Calculated properties

Calculations on monoclinic CsPbRuBr6 (C2) with r²SCAN+rVV10 yield a formation energy per atom of -0.95 eV per atom.
With r2SCAN, we obtain for monoclinic Ti2Pt4Zn3 (C2/m) a formation energy per atom of -0.79 eV per atom.
With r2SCAN, we obtain for monoclinic Au2Hf2O5 (P2/m) a formation energy per atom of -2.49 eV per atom.
Calculations on Na6FeCl8 (Fm-3m) with r²SCAN+U yield a formation energy per atom of -1.91 eV per atom.